Sr2Cu2O5 (space group Pbam, no. 55) | r²SCAN | vibrational entropy S_vib at T = 50 K 11.7 J/(mol K) | vibrational entropy S_vib at T = 100 K 53.1 J/(mol K) | vibrational entropy S_vib at T = 200 K 140.4 J/(mol K) | vibrational entropy S_vib at T = 298 K 210.6 J/(mol K) | vibrational entropy S_vib at T = 600 K 352.8 J/(mol K) | vibrational entropy S_vib at T = 1000 K 464.4 J/(mol K)
skutterudite IrP3 (space group Im-3) | r²SCAN | vibrational entropy S_vib at T = 50 K 2.8 J/(mol K) | vibrational entropy S_vib at T = 100 K 15.2 J/(mol K) | vibrational entropy S_vib at T = 200 K 48.0 J/(mol K) | vibrational entropy S_vib at T = 298 K 77.2 J/(mol K) | vibrational entropy S_vib at T = 600 K 139.6 J/(mol K) | vibrational entropy S_vib at T = 1000 K 188.8 J/(mol K)
α-NbO2 | r²SCAN | vibrational entropy S_vib at T = 50 K 2.4 J/(mol K) | vibrational entropy S_vib at T = 100 K 11.4 J/(mol K) | vibrational entropy S_vib at T = 200 K 34.5 J/(mol K) | vibrational entropy S_vib at T = 298 K 54.9 J/(mol K) | vibrational entropy S_vib at T = 600 K 99.9 J/(mol K) | vibrational entropy S_vib at T = 1000 K 136.2 J/(mol K) [lab value: standard entropy = 54.5 J/(mol K) (298 K)]
marcasite-type RuP2 (space group Pnnm, no. 58) | r²SCAN | vibrational entropy S_vib at T = 50 K 1.5 J/(mol K) | vibrational entropy S_vib at T = 100 K 9.6 J/(mol K) | vibrational entropy S_vib at T = 200 K 34.8 J/(mol K) | vibrational entropy S_vib at T = 298 K 57.3 J/(mol K) | vibrational entropy S_vib at T = 600 K 104.4 J/(mol K) | vibrational entropy S_vib at T = 1000 K 141.3 J/(mol K)
double perovskite NaLa2OsO6 | r²SCAN | vibrational entropy S_vib at T = 50 K 19 J/(mol K) | vibrational entropy S_vib at T = 100 K 64 J/(mol K) | vibrational entropy S_vib at T = 200 K 154 J/(mol K) | vibrational entropy S_vib at T = 298 K 228 J/(mol K) | vibrational entropy S_vib at T = 600 K 382 J/(mol K) | vibrational entropy S_vib at T = 1000 K 505 J/(mol K)
CaBi2HfO6 (space group R3) | r²SCAN | vibrational entropy S_vib at T = 50 K 30 J/(mol K) | vibrational entropy S_vib at T = 100 K 81 J/(mol K) | vibrational entropy S_vib at T = 200 K 177 J/(mol K) | vibrational entropy S_vib at T = 298 K 254 J/(mol K) | vibrational entropy S_vib at T = 600 K 411 J/(mol K) | vibrational entropy S_vib at T = 1000 K 535 J/(mol K)
EuHgSn (space group P63mc) | r²SCAN | vibrational entropy S_vib at T = 50 K 33.3 J/(mol K) | vibrational entropy S_vib at T = 100 K 72.9 J/(mol K) | vibrational entropy S_vib at T = 200 K 121.2 J/(mol K) | vibrational entropy S_vib at T = 298 K 150.3 J/(mol K) | vibrational entropy S_vib at T = 600 K 202.2 J/(mol K) | vibrational entropy S_vib at T = 1000 K 240.3 J/(mol K)
AlCr3VS8 (space group R3m) | r²SCAN | vibrational entropy S_vib at T = 50 K 16 J/(mol K) | vibrational entropy S_vib at T = 100 K 69 J/(mol K) | vibrational entropy S_vib at T = 200 K 199 J/(mol K) | vibrational entropy S_vib at T = 298 K 304 J/(mol K) | vibrational entropy S_vib at T = 600 K 514 J/(mol K) | vibrational entropy S_vib at T = 1000 K 675 J/(mol K)
InMoO4 (space group C2/c, no. 15) | r2SCAN+U | vibrational entropy S_vib at T = 50 K 7.2 J/(mol K) | vibrational entropy S_vib at T = 100 K 28.8 J/(mol K) | vibrational entropy S_vib at T = 200 K 75.6 J/(mol K) | vibrational entropy S_vib at T = 298 K 116.4 J/(mol K) | vibrational entropy S_vib at T = 600 K 205.8 J/(mol K) | vibrational entropy S_vib at T = 1000 K 278.4 J/(mol K)
Al2TeS2 (space group I41md, no. 109) | r2SCAN+rVV10 | vibrational entropy S_vib at T = 50 K 18.5 J/(mol K) | vibrational entropy S_vib at T = 100 K 47.5 J/(mol K) | vibrational entropy S_vib at T = 200 K 99.5 J/(mol K) | vibrational entropy S_vib at T = 298 K 139.5 J/(mol K) | vibrational entropy S_vib at T = 600 K 220.0 J/(mol K) | vibrational entropy S_vib at T = 1000 K 282.0 J/(mol K)
RhPTe (space group Pbca, no. 61) | r²SCAN | vibrational entropy S_vib at T = 50 K 5.1 J/(mol K) | vibrational entropy S_vib at T = 100 K 21.9 J/(mol K) | vibrational entropy S_vib at T = 200 K 55.8 J/(mol K) | vibrational entropy S_vib at T = 298 K 81.3 J/(mol K) | vibrational entropy S_vib at T = 600 K 130.5 J/(mol K) | vibrational entropy S_vib at T = 1000 K 168.3 J/(mol K)
Na2GeTeO6 (space group P-31c, no. 163) | r²SCAN | vibrational entropy S_vib at T = 50 K 9 J/(mol K) | vibrational entropy S_vib at T = 100 K 38 J/(mol K) | vibrational entropy S_vib at T = 200 K 111 J/(mol K) | vibrational entropy S_vib at T = 298 K 176 J/(mol K) | vibrational entropy S_vib at T = 600 K 323 J/(mol K) | vibrational entropy S_vib at T = 1000 K 444 J/(mol K)
CdIn2Se4 (space group I-42m) | r2SCAN+rVV10 | vibrational entropy S_vib at T = 50 K 51.1 J/(mol K) | vibrational entropy S_vib at T = 100 K 120.4 J/(mol K) | vibrational entropy S_vib at T = 200 K 221.2 J/(mol K) | vibrational entropy S_vib at T = 298 K 286.3 J/(mol K) | vibrational entropy S_vib at T = 600 K 406.0 J/(mol K) | vibrational entropy S_vib at T = 1000 K 494.2 J/(mol K)
Cu2CdO4 (space group I41/a, no. 88) | r²SCAN | vibrational entropy S_vib at T = 50 K 8.4 J/(mol K) | vibrational entropy S_vib at T = 100 K 34.3 J/(mol K) | vibrational entropy S_vib at T = 200 K 88.9 J/(mol K) | vibrational entropy S_vib at T = 298 K 136.5 J/(mol K) | vibrational entropy S_vib at T = 600 K 241.5 J/(mol K) | vibrational entropy S_vib at T = 1000 K 326.2 J/(mol K)
MgZnTe2 (space group I-42d) | r2SCAN+rVV10 | vibrational entropy S_vib at T = 50 K 26.8 J/(mol K) | vibrational entropy S_vib at T = 100 K 64.8 J/(mol K) | vibrational entropy S_vib at T = 200 K 120.4 J/(mol K) | vibrational entropy S_vib at T = 298 K 157.6 J/(mol K) | vibrational entropy S_vib at T = 600 K 225.2 J/(mol K) | vibrational entropy S_vib at T = 1000 K 276.0 J/(mol K)
Cu2CrSe4 (space group I-42m) | r2SCAN+rVV10 | vibrational entropy S_vib at T = 50 K 34.3 J/(mol K) | vibrational entropy S_vib at T = 100 K 88.9 J/(mol K) | vibrational entropy S_vib at T = 200 K 178.5 J/(mol K) | vibrational entropy S_vib at T = 298 K 240.1 J/(mol K) | vibrational entropy S_vib at T = 600 K 357.7 J/(mol K) | vibrational entropy S_vib at T = 1000 K 445.2 J/(mol K)
InSiTe3 (space group C2/m, no. 12) | r2SCAN+rVV10 | vibrational entropy S_vib at T = 50 K 39.0 J/(mol K) | vibrational entropy S_vib at T = 100 K 91.5 J/(mol K) | vibrational entropy S_vib at T = 200 K 161.5 J/(mol K) | vibrational entropy S_vib at T = 298 K 207.5 J/(mol K) | vibrational entropy S_vib at T = 600 K 291.5 J/(mol K) | vibrational entropy S_vib at T = 1000 K 354.5 J/(mol K)
β-NaHSO4 | r²SCAN | vibrational entropy S_vib at T = 50 K 12.6 J/(mol K) | vibrational entropy S_vib at T = 100 K 39.9 J/(mol K) | vibrational entropy S_vib at T = 200 K 87.5 J/(mol K) | vibrational entropy S_vib at T = 298 K 125.3 J/(mol K) | vibrational entropy S_vib at T = 600 K 212.1 J/(mol K) | vibrational entropy S_vib at T = 1000 K 288.4 J/(mol K) [lab value: NaHSO4 (P-1): standard entropy = 113 J/(mol K) (298 K)]
AgTaWO6 (space group R3, no. 146) | r²SCAN | vibrational entropy S_vib at T = 50 K 18.9 J/(mol K) | vibrational entropy S_vib at T = 100 K 61.2 J/(mol K) | vibrational entropy S_vib at T = 200 K 142.2 J/(mol K) | vibrational entropy S_vib at T = 298 K 206.1 J/(mol K) | vibrational entropy S_vib at T = 600 K 342.0 J/(mol K) | vibrational entropy S_vib at T = 1000 K 450.9 J/(mol K)
Ba5CrN5 (space group C2/m) | r2SCAN+rVV10 | vibrational entropy S_vib at T = 50 K 45 J/(mol K) | vibrational entropy S_vib at T = 100 K 122 J/(mol K) | vibrational entropy S_vib at T = 200 K 242 J/(mol K) | vibrational entropy S_vib at T = 298 K 329 J/(mol K) | vibrational entropy S_vib at T = 600 K 503 J/(mol K) | vibrational entropy S_vib at T = 1000 K 638 J/(mol K)
LaSe2 (space group P21/c, no. 14) | r2SCAN+rVV10 | vibrational entropy S_vib at T = 50 K 15.0 J/(mol K) | vibrational entropy S_vib at T = 100 K 45.9 J/(mol K) | vibrational entropy S_vib at T = 200 K 90.6 J/(mol K) | vibrational entropy S_vib at T = 298 K 118.8 J/(mol K) | vibrational entropy S_vib at T = 600 K 170.4 J/(mol K) | vibrational entropy S_vib at T = 1000 K 208.2 J/(mol K)
CaCo2As2 (space group I4/mmm, no. 139) | r²SCAN | vibrational entropy S_vib at T = 50 K 10.5 J/(mol K) | vibrational entropy S_vib at T = 100 K 44.0 J/(mol K) | vibrational entropy S_vib at T = 200 K 107.0 J/(mol K) | vibrational entropy S_vib at T = 298 K 151.5 J/(mol K) | vibrational entropy S_vib at T = 600 K 235.5 J/(mol K) | vibrational entropy S_vib at T = 1000 K 298.5 J/(mol K)
cubic Li3Bi (space group Fm-3m) | r²SCAN | vibrational entropy S_vib at T = 50 K 18.0 J/(mol K) | vibrational entropy S_vib at T = 100 K 44.0 J/(mol K) | vibrational entropy S_vib at T = 200 K 89.6 J/(mol K) | vibrational entropy S_vib at T = 298 K 123.6 J/(mol K) | vibrational entropy S_vib at T = 600 K 189.2 J/(mol K) | vibrational entropy S_vib at T = 1000 K 239.2 J/(mol K)
arsenopyrite-type RhP2 (space group P21/c) | r²SCAN | vibrational entropy S_vib at T = 50 K 1.8 J/(mol K) | vibrational entropy S_vib at T = 100 K 10.5 J/(mol K) | vibrational entropy S_vib at T = 200 K 36.3 J/(mol K) | vibrational entropy S_vib at T = 298 K 59.1 J/(mol K) | vibrational entropy S_vib at T = 600 K 106.2 J/(mol K) | vibrational entropy S_vib at T = 1000 K 143.4 J/(mol K)